Simulation summary

1. MgZr3Ni8 (space group R3m): r²SCAN unit cell volume (hexagonal axes) 484.2 Å³, number of atoms in the cell 36, volume per atom 13.45 Å³